formula & method & calculated band gap of In₂Se₃-oct [eV] \\
\hline
In2Se3-oct on BiTeCl & HSE06 with r²SCAN's spin-orbit shift & 1.50 \\